compound & space group & functional & result \\
\hline
SrPt$_{2}$Cu$_{3}$ & P6/mmm & r²SCAN & imaginary part of the dielectric constant due to interband transitions at 3 eV 9.0; imaginary part of the dielectric constant due to interband transitions at 5 eV 5.0 \\
Ba$_{2}$LaRhO$_{6}$ & Fm$\bar{3}$m & r²SCAN & imaginary part of the dielectric constant due to interband transitions at 3 eV 0.49; imaginary part of the dielectric constant due to interband transitions at 5 eV 4.4 \\
CaYNi$_{2}$P$_{2}$ & P$\bar{3}$m1 & r²SCAN & imaginary part of the dielectric constant due to interband transitions at 3 eV 5.0; imaginary part of the dielectric constant due to interband transitions at 5 eV 7.9 \\
AgTe$_{5}$ & Cm & r²SCAN+rVV10 & imaginary part of the dielectric constant due to interband transitions at 0.5 eV 28; imaginary part of the dielectric constant due to interband transitions at 0.75 eV 15; imaginary part of the dielectric constant due to interband transitions at 1 eV 7.0; imaginary part of the dielectric constant due to interband transitions at 1.25 eV 7.5; imaginary part of the dielectric constant due to interband transitions at 1.5 eV 11; imaginary part of the dielectric constant due to interband transitions at 2 eV 20 \\